First-principles data

According to DFT (r2SCAN), Sn₄Sr₃Sb (I4/mcm) has a formation energy per atom of -0.7 eV per atom.

According to MACE-MPA-0 (a learned potential that was trained on PBE), at its own relaxed structure and not DFT's, ZrCl3 (P63/mcm) has a formation energy per atom of -1.8 eV per atom. In experiments on ZrCl3 (phase not stated), the formation enthalpy is -178.6 kcal/mol (298 K).